Computed values

GGA-PBEsol run on MgAg2SiTe4 (space group I-4), temperature: 300 finished: largest principal value of the PBEsol BTE lattice thermal conductivity tensor at 300 K = 1.05 W/m·K, directionally averaged isotopically pure lattice thermal conductivity κ_lat at 300 K from the Boltzmann transport equation with the PBEsol functional = 1.04 W/m·K, four-phonon scattering fraction for heat-carrying phonons at 300 K (BTE, PBEsol) = 24.8 %, MFP above which phonons contribute half of κL at 300 K from the Boltzmann transport equation with PBEsol = 42.7 nm, lattice thermal conductivity along the a axis at 300 K from the Boltzmann transport equation with the PBEsol functional = 1.05 W/m·K, PBEsol phonon thermal conductivity in the b direction at 300 K from Boltzmann transport theory = 1.05 W/m·K